{"compound": "monoclinic VTaGe4", "space_group": "#12", "method": "BEEF-vdW", "unit cell volume [Å³]": 188.8, "number of formula units Z": 2, "volume per atom [Å³]": 15.74}
{"compound": "tetragonal LaIr2SnSi", "space_group": "#107", "method": "DFT (PBEsol)", "unit cell volume [Å³]": 193.4, "number of formula units Z": 2}
{"compound": "tetragonal Li2SbNbO6", "space_group": "#123", "method": "MACE-MPA-0 (machine-learned potential)", "unit cell volume (Z = 1) [Å³]": 124.8}
{"compound": "rhombohedral Y3Ni8Ir", "space_group": "#166", "method": "r2SCAN meta-GGA", "unit cell volume (hexagonal axes) [Å³]": 522.0, "number of formula units Z": 3}